| Crystal | Case | Method | Cubic force at classical thermal amplitudes (% of harmonic) | Percent of heat-carrying phonon scattering due to four-phonon processes | Percentage of κ_lat carried by phonon coherences |
|---|---|---|---|---|---|
| SnNiZr half-Heusler | temperature: 300 K | r2SCAN | 12 | 4 | 1 |